Calculated properties

formula & symmetry & method & result \\
\hline
La4As3 & I-43d & r2SCAN+rVV10 & cell volume 773.6 Å³; number of formula units Z 4 \\
copper zinc germanium selenide & I-4, No. 82 & DFT (PBEsol) & cell volume (Z = 2) 341.4 Å³ \\
Co6FeMn5 & C2/m, No. 12 & MACE-MPA-0 (machine-learned potential) & cell volume 264.3 Å³; number of formula units Z 2; volume per atom 11.01 Å³ \\
Si6SnC5 & P31m & PBEsol+D3(BJ) & cell volume (Z = 1) 147.9 Å³ \\
C4Nb2SiTa & P3m1, No. 156 & DFT (PBEsol) & cell volume 104.0 Å³; number of formula units Z 1 \\
Cd4SnTe5 & I4/mmm, No. 139 & PET-OMat-S (machine-learned potential) & cell volume 591.6 Å³; number of formula units Z 2; volume per atom 29.58 Å³ \\
Bi2BrCl2I3 & P1, No. 1 & PET-OMat-S+D3(BJ) (machine-learned potential) & cell volume 306.1 Å³; number of formula units Z 1 \\
AgNb2Ru & P4/mmm, No. 123 & HISS & cell volume 64.25 Å³; number of atoms in the cell 4; volume per atom 16.06 Å³ \\
NdOs4As12 & Im-3 & r2SCAN meta-GGA & cell volume (Z = 2) 628.7 Å³ \\
CaCdO2 & P3121, No. 152 & SCAN+rVV10 & cell volume (12 atoms) 193.9 Å³ \\
ScWMo2 & Fm-3m & r2SCAN meta-GGA & cell volume (Z = 4) 263.4 Å³ \\
ThCo & Cmcm & r2SCAN meta-GGA & cell volume 163.3 Å³; number of atoms in the cell 8; volume per atom 20.41 Å³ \\
GeMoPt & P21/m, No. 11 & BEEF-vdW & cell volume (6 atoms) 95.71 Å³ \\
PbRb2Sb2 & Ibam, No. 72 & SevenNet-0+D3(BJ) (machine-learned potential) & cell volume 868.3 Å³; number of formula units Z 4 \\
Nb3Te & Pm-3n, No. 223 & r2SCAN+SOC & cell volume 146.3 Å³; number of atoms in the cell 8 \\
GeS4Sb2 & I-4m2, No. 119 & PET-OMAD-S (machine-learned potential) & cell volume 313.4 Å³; number of atoms in the cell 14 \\